First-principles data

non-crystalline SiN0.149 (ρ = 2.238 g/cm³) was studied in r2SCAN+rVV10 (remark: a learned potential made the glass), where its Young's modulus E equals 114.791 GPa, its ⟨CN⟩ equals 3.817, its average nearest-neighbor bond length equals 2.264 Å, its per-atom formation energy equals 0.054 eV/atom and its pressure (p) equals -3.557 GPa.

non-crystalline SiNO (atomic ratio Si:N:O = 68:24:8, ρ = 2.502 g/cm³) was studied in r2SCAN+rVV10 (remark: a learned potential made the glass), where its Young's modulus E equals 141.013 GPa, its ⟨CN⟩ equals 3.583, its average nearest-neighbor bond length equals 2.059 Å, its per-atom formation energy equals -0.582 eV/atom and its pressure (p) equals -1.630 GPa.

non-crystalline SiN0.538 (ρ = 2.564 g/cm³) was studied in r2SCAN+rVV10 (remark: a learned potential made the glass), where its Young's modulus E equals 163.578 GPa, its ⟨CN⟩ equals 3.637, its average nearest-neighbor bond length equals 2.017 Å, its per-atom formation energy equals -0.490 eV/atom and its pressure (p) equals -2.502 GPa.